First-principles data

According to r²SCAN, CaAu2Bi [Fm-3m] has an elastic constant (C11) of 75.1 GPa, an elastic constant (C12) of 70.0 GPa and an elastic constant (C44) of 23.9 GPa.
According to r²SCAN, monoclinic Pr2Te4O11 [C2/c] has an elastic constant (C46) of -8.9 GPa.